Computed values

According to r²SCAN+rVV10, Pb2Bi2O2S3 (C2/m) has a unit cell volume (Z = 2) of 402.8 Å³.
At the r2SCAN level, Sc3Ru2Au (Cmmm) shows a unit cell volume of 205.5 Å³, a number of atoms in the cell of 12 and a volume per atom of 17.13 Å³.
At the GFN1-xTB (tight binding) level, WZ GaAs shows a unit cell volume (Z = 2) of 96.34 Å³.
According to r2SCAN, YFe4Pt2 (P42/mnm) has a unit cell volume of 224.4 Å³, a number of atoms in the cell of 14 and a volume per atom of 16.03 Å³.
According to PET-OMAD-S (machine-learned potential), Hf2Ti7C6 (P1) has a unit cell volume of 187.3 Å³ and a number of atoms in the cell of 15.
According to r2SCAN, ScAg5 (F-43m) has a unit cell volume of 447.3 Å³, a number of atoms in the cell of 24 and a volume per atom of 18.64 Å³.
At the r2SCAN level, CaAg4Bi (F-43m) shows a unit cell volume (Z = 4) of 516.0 Å³ and a volume per atom of 21.50 Å³.
At the r2SCAN level, U2V2O11 (P21/c) shows a unit cell volume (30 atoms) of 483.3 Å³ and a volume per atom of 16.11 Å³.